First-principles data

Formula; Space group; Theory; Result
XeF2(101)/CuCrO2(1-102) heterointerface; -; r2SCAN+rVV10 with HSE06 band edges; "VBO (XeF2 − CuCrO2) -0.62 eV; CBO (XeF2 − CuCrO2) -0.01 eV"
K2AgPa2Se6; C2/c, No. 15; r2SCAN+rVV10; total spin moment M_spin with spin–orbit coupling (SOC) 0.82 μB per formula unit